First-principles data

AM05 predicts that trigonal Co₂NCl [#156] has a unit cell volume of 48.97 Å³ and a number of atoms in the cell of 4. DFT (r2SCAN) predicts that tetragonal La₂Rh₄Sb₃As [#115] has a cell volume (10 atoms) of 210.8 Å³. DFT-PBE predicts that strontiofluorite (strontium fluoride) has a volume of the unit cell (Z = 4) of 200.0 Å³. r2SCANh predicts that rhombohedral Ca₂BiInO₆ [#148] has a volume of the conventional unit cell (hexagonal axes, Z = 3) of 403.8 Å³. PBE+D3(BJ) gives trigonal ordered NbS₀.₅Se₁.₅ [#156] a unit-cell volume (6 atoms) of 123.7 Å³. DFT-PBE predicts that B1 lithium chloride has a unit cell volume of 136.1 Å³ and a number of atoms in the cell of 8. DFT (r2SCAN) gives rhombohedral InGaO₃ [#155] a volume of the conventional unit cell (hexagonal axes) of 334.4 Å³ and a number of formula units Z of 6. SevenNet-l3i5 (machine-learned potential) gives orthorhombic iron diantimonide [#58] a unit cell volume (6 atoms) of 121.2 Å³.